Simulation summary

With r²SCAN+U+rVV10, we obtain for rhombohedral MnIn2SnCl6 (space group R-3) a distance to the next valence band of its spin of 0.20 eV.